Calculated properties

Calculations on the (102) surface of Hf(CN2)2 (space group P21/c) with r2SCAN yield a surface energy of 0.6 J/m².
Calculations on SrTi(PO4)2(311) (space group No. 15) (top layer a half layer of O, then a half layer of O and O) with r2SCAN yield a surface energy of 0.7 J/m².
Calculations on NaCl-type MnTe(311) with r2SCAN (remark: perhaps lowered by a distortion) yield a surface energy of 0.4 J/m².
Calculations on Ga4SiO8(001) (space group No. 12) (22.6 Å film) with MACE-MPA-0 (machine-learned potential) yield a surface energy of 1.2 J/m².
With r²SCAN+rVV10, we obtain for the (210) facet of BiIn2S4 (bismuth indium sulfide) (space group No. 126) a surface energy of 0.5 J/m².
Calculations on intermetallic IrIn3(001) (space group No. 63) (8.7 Å film) with PBEsol yield a surface energy of 1.0 J/m².
Calculations on the (10-12) facet of TiCr2AlC2 (titanium chromium aluminum carbide) (space group No. 194) (top layer Cr, then a half layer of Al2C2, Cr, C and 2 Ti) with r2SCAN yield a surface energy of 2.3 J/m².
With PBEsol, we obtain for intermetallic TiTaRu2(331) (space group No. 225) a surface energy of 2.6 J/m².
With r2SCAN, we obtain for intermetallic PdNiIn2(110) (space group No. 225) (6.8 Å film) a surface energy of 0.9 J/m².
Calculations on the (3-2-12) surface of Ti6Ru7Al (space group R-3) with r2SCAN yield a surface energy of 2.8 J/m².
Calculations on the (331) facet of NiRuP (nickel ruthenium phosphide) (space group No. 216) (no spin) with r2SCAN yield a surface energy of 2.0 J/m².
With r2SCAN, we obtain for V2GeN(10-10) (space group No. 194) a surface energy of 1.5 J/m².
Calculations on the (0001) surface of Rb8C2I3Br3 (space group R-3m) with r2SCAN yield a surface energy of 0.2 J/m².
With SOGGA, we obtain for intermetallic Pd5Zn6(010) (space group No. 12) (12.8 Å film) (remark: doubtful: it includes the strain energy of another functional's geometry) a surface energy of 1.4 J/m².
Calculations on intermetallic Ag5Ga4(110) (space group No. 139) (14.0 Å film) with r2SCAN (remark: doubtful: the cells may differ in a second way, such as a distortion that only some of them made, so their differences needn't come from the stated change) yield a surface energy of 0.5 J/m².
With r²SCAN+rVV10, we obtain for the (10-1) facet of HfTe3 (hafnium telluride) (space group No. 11) (top layer Te, then 2 Te) a surface energy of 0.3 J/m².